Computed values

When Ti6MnFe5 (Cmmm) is calculated with r2SCAN, the permittivity at 633 nm (ε1) is 25 and the permittivity at 633 nm (ε2) is 39.
When Ni3Al5 (C2/m) is calculated with PBEsol, the energy of formation is -0.43 eV/atom.
We ran HSE06 on tetragonal Cs4SiS4 (P42/nmc) and found that its calculated least direct gap is 3.84 eV and its calculated band gap with spin-orbit coupling is 3.74 eV.
When RuNbO5 (P21/c) is calculated with HSE06+D3, the volume is 11.0 Å³/atom.
When TiPt8 on top of AlGaAs2(001) is calculated with r2SCAN, the interface energy is -0.28 J/m².
We ran r²SCAN+U on monoclinic HfVSi2O7 (C2) (at T = 600 K) and found that its frequency below which heat is carried in 100 nm grains (50%) is 75 cm-1 and its frequency below which heat is carried in 100 nm grains (90%) is 334 cm-1.
We ran r2SCAN on rhombohedral Ca3Pt8Au (R3m) and found that its elastic constant (C11) is 255 GPa, its elastic constant (C12) is 115 GPa, its elastic constant (C13) is 100 GPa, its elastic constant (C33) is 267 GPa, its elastic constant (C44) is 56.4 GPa and its elastic constant (C14) is -12.2 GPa.
We ran r²SCAN shifted to the HSE06 gap on orthorhombic KCaPO4 (Pnma) and found that its onset of direct absorption at 1 per μm is 7.63 eV, its calculated onset above band gap is 0.42 eV, its onset of direct absorption at 10 per μm is 8.31 eV, its direct absorption at 589 nm is 0.00 per μm and its efficiency of an ideal solar cell 0.5 μm thick by direct absorption is 0.0 %.
When the hexagonal Sc6MnSb2 (10-10) surface (P-62m) (Sc-terminated, with Sb beneath) is calculated with r2SCAN, the work function is 3.41 eV.
When monoclinic K3VO(CO3)(O2)2 (Cm) is calculated with r2SCAN, the rms displacement along one axis at 298 K (K) is 0.145 Å, the rms displacement along one axis at 298 K (V) is 0.110 Å, the rms displacement along one axis at 298 K (C) is 0.116 Å and the rms displacement along one axis at 298 K (O) is 0.141 Å.
We ran r²SCAN+rVV10 on orthorhombic Ba3Pd2P3 (Cmcm) and found that its electrons per atom (filled shells, Ba 5p) is 6.0, its band centre from the Fermi level (filled shells, Ba 5p) is -13.28 eV, its electrons per atom (filled shells, Pd 4d) is 9.4, its band centre from the Fermi level (filled shells, Pd 4d) is -2.82 eV, its electrons per atom (filled shells, P 3p) is 4.3 and its band centre from the Fermi level (filled shells, P 3p) is -2.53 eV.
When KPdRhF6 (Imma) is calculated with r2SCAN, the energy above hull is 29 meV/atom, the cohesive energy is 3.70 eV/atom and the density is 4.17 g/cm³.
When RbIn4I5 (I4/m) (+2.25% biaxial strain in the (001) plane) is calculated with HSE06, the volume is 47.0 Å³/atom.
When rhombohedral MgBe6C2N2 (R-3m) is calculated with HSE06, the calculated band gap is 2.82 eV.
We ran r²SCAN+U on monoclinic Mn4O(PO4)2 (P21/c) and found that its electrons per atom (filled shells, Mn 3d) is 5.2, its band centre from the valence band top (filled shells, Mn 3d) is -2.56 eV, its electrons per atom (filled shells, P 3p) is 1.0, its band centre from the valence band top (filled shells, P 3p) is -6.77 eV, its electrons per atom (filled shells, O 2p) is 5.1 and its band centre from the valence band top (filled shells, O 2p) is -4.42 eV.
We ran r²SCAN+rVV10 on orthorhombic La4N2Se3 (Pnma) and found that its energy above hull is 0.0 meV/atom, its cohesive energy is 6.01 eV/atom and its density is 6.04 g/cm³.
When 189Os Mössbauer spectroscopy of orthorhombic osmium oxypentafluoride (Pna21) is calculated with r²SCAN+rVV10, the isomer shift against a source of ¹⁸⁹Ir (Os) is -1.81 mm/s.
When monoclinic Na2Ni2TeO6 (C2/m) is calculated with r²SCAN+U, the mean electron mass is 0.49 m_e.
When orthorhombic Tl2Ag2F7 (Cmmm) is calculated with r2SCAN, the nearest neighbours (Tl–F) is 2.26 Å and the nearest neighbours (Ag–F) is 2.49 Å.
We ran PBEsol+DMFT on monoclinic RhCo2Ni8 (C2/m) ((010) plane strained biaxially by -2.4%) and found that its largest lasting moment of a d shell in the paramagnet is 1.146 μB, its largest instantaneous moment of a d shell is 1.711 μB and its mass enhancement of the quasiparticles is 2.311.
When orthorhombic AlB2PAs2 (Imm2) is calculated with LDA, the mean electron mass is 0.35 m_e.
We ran PBEsol on orthorhombic NbWAl (Imma) and found that its elastic Debye temperature is 383.5 K.
We ran r2SCAN on tetragonal MoCrCo2 (P4/mmm) and found that its resistivity times mean free path along worst axis is 11.6 ×10⁻¹⁶ Ω m² and its spin polarisation of current is -9 %.
When trigonal RbPaNb2O8 (P-3m1) is calculated with r2SCAN, the energy above hull is 101 meV/atom, the cohesive energy is 6.58 eV/atom, the density is 4.26 g/cm³ and the formation energy with spin-orbit coupling is -3.026 eV/atom.